DFT results

Calculations on Ag8Zn2Al in C2/m with r²SCAN yield a reflectance (450 nm) of 62 %, a reflectance (550 nm) of 75 %, a reflectance (633 nm) of 89 % and a reflectance (650 nm) of 90 %. Calculations on intermetallic La2Pt2Cu in Immm, #71 with r²SCAN yield a reflectance (450 nm) of 44 %, a reflectance (550 nm) of 46 %, a reflectance (633 nm) of 50 % and a reflectance (650 nm) of 51 %. Calculations on elemental phosphorus (P) in Pmna, #53 with r²SCAN+rVV10 yield a reflectance (450 nm) of 34 %, a reflectance (550 nm) of 34 %, a reflectance (633 nm) of 34 % and a reflectance (650 nm) of 33 %. Calculations on intermetallic CaIrSn5 in P4/mmm, #123 with r²SCAN yield a reflectance (450 nm) of 62 %, a reflectance (550 nm) of 59 %, a reflectance (633 nm) of 60 % and a reflectance (650 nm) of 61 %. With r²SCAN, we obtain for intermetallic HfAuIn2 in P4/mmm, #123 a reflectance (450 nm) of 55 %, a reflectance (550 nm) of 57 %, a reflectance (633 nm) of 57 % and a reflectance (650 nm) of 57 %. Calculations on Y4RhPd3 in Pmm2 with r²SCAN yield a reflectance (450 nm) of 47 %, a reflectance (550 nm) of 51 %, a reflectance (633 nm) of 53 % and a reflectance (650 nm) of 54 %. With r²SCAN, we obtain for intermetallic In4Ga2Bi in Cmmm, #65 a reflectance (450 nm) of 84 %, a reflectance (550 nm) of 82 %, a reflectance (633 nm) of 80 % and a reflectance (650 nm) of 80 %. With r²SCAN, we obtain for intermetallic Zr4IrAl in I422, #97 a reflectance (450 nm) of 55 %, a reflectance (550 nm) of 57 %, a reflectance (633 nm) of 57 % and a reflectance (650 nm) of 59 %. With r²SCAN, we obtain for NaAgCu2Se2 (sodium silver copper selenide) in P-3m1, #164 a reflectance (450 nm) of 34 %, a reflectance (550 nm) of 28 %, a reflectance (633 nm) of 27 % and a reflectance (650 nm) of 27 %. Calculations on Ba2Rh3Sn in R-3m with r²SCAN yield a reflectance (450 nm) of 45 %, a reflectance (550 nm) of 51 %, a reflectance (633 nm) of 57 % and a reflectance (650 nm) of 57 %. Calculations on intermetallic Mg3Pt12In in P4/mmm, #123 with r²SCAN yield a reflectance (450 nm) of 66 %, a reflectance (550 nm) of 68 %, a reflectance (633 nm) of 63 % and a reflectance (650 nm) of 61 %. Calculations on CaAuSi (calcium gold silicide) in C2/m, #12 with r²SCAN yield a reflectance (450 nm) of 49 %, a reflectance (550 nm) of 48 %, a reflectance (633 nm) of 49 % and a reflectance (650 nm) of 50 %. With r²SCAN+U, we obtain for Cu3GeO4 in I-42m, #121 a reflectance (450 nm) of 10 %, a reflectance (550 nm) of 10 %, a reflectance (633 nm) of 8 % and a reflectance (650 nm) of 8 %. Calculations on D019 Fe3Ga in P63/mmc with r²SCAN yield a reflectance (450 nm) of 55 %, a reflectance (550 nm) of 58 %, a reflectance (633 nm) of 59 % and a reflectance (650 nm) of 60 %. With r²SCAN, we obtain for intermetallic MgAl4 in Immm, #71 a reflectance (450 nm) of 89 %, a reflectance (550 nm) of 88 %, a reflectance (633 nm) of 88 % and a reflectance (650 nm) of 87 %. With r²SCAN, we obtain for Hf4GaC2 in Cmcm a reflectance (450 nm) of 42 %, a reflectance (550 nm) of 42 %, a reflectance (633 nm) of 43 % and a reflectance (650 nm) of 43 %. With r²SCAN, we obtain for intermetallic Mg3Ag2Au2 in C2/m, #12 a reflectance (450 nm) of 76 %, a reflectance (550 nm) of 73 %, a reflectance (633 nm) of 74 % and a reflectance (650 nm) of 76 %. With r²SCAN, we obtain for intermetallic V4ZnAl in P4/mmm, #123 a reflectance (450 nm) of 57 %, a reflectance (550 nm) of 55 %, a reflectance (633 nm) of 57 % and a reflectance (650 nm) of 57 %. With r²SCAN, we obtain for PdPt3Ge2 (palladium platinum germanide) in Pmc2_1, #26 a reflectance (450 nm) of 49 %, a reflectance (550 nm) of 54 %, a reflectance (633 nm) of 56 % and a reflectance (650 nm) of 57 %. Calculations on intermetallic ScHfNi2 in Amm2, #38 with r²SCAN yield a reflectance (450 nm) of 50 %, a reflectance (550 nm) of 53 %, a reflectance (633 nm) of 56 % and a reflectance (650 nm) of 56 %. Calculations on CeYBiO2 (cerium yttrium bismuth oxide) in I4mm, #107 with r²SCAN yield a reflectance (450 nm) of 25 %, a reflectance (550 nm) of 24 %, a reflectance (633 nm) of 28 % and a reflectance (650 nm) of 32 %. With r²SCAN, we obtain for BaMg2Ga6 in Immm a reflectance (450 nm) of 62 %, a reflectance (550 nm) of 64 %, a reflectance (633 nm) of 61 % and a reflectance (650 nm) of 61 %. With r²SCAN, we obtain for IrPt2 in P-3m1 a reflectance (450 nm) of 74 %, a reflectance (550 nm) of 76 %, a reflectance (633 nm) of 79 % and a reflectance (650 nm) of 80 %. Calculations on intermetallic Pd5PtAg6 in Immm, #71 with r²SCAN yield a reflectance (450 nm) of 50 %, a reflectance (550 nm) of 57 %, a reflectance (633 nm) of 61 % and a reflectance (650 nm) of 61 %.